DFT results

Crystal & Space group & Functional & Result \\
\hline
tetragonal YNi$_2$SiP & I4mm & MACE-MPA-0 (machine-learned potential) & unit-cell volume (Z = 2) 146.6 Å³ \\
monoclinic CaMg$_5$Se$_6$ & C2/m & r²SCAN & unit-cell volume 514.4 Å³; number of atoms in the cell 24; volume per atom 21.43 Å³ \\
trigonal GaAlN$_2$ & P3m1 & r²SCAN & unit-cell volume 43.60 Å³; number of atoms in the cell 4; volume per atom 10.90 Å³ \\
hexagonal FeRhGe & P$\bar{6}$2m & GGA-PBEsol & unit-cell volume (9 atoms) 124.3 Å³ \\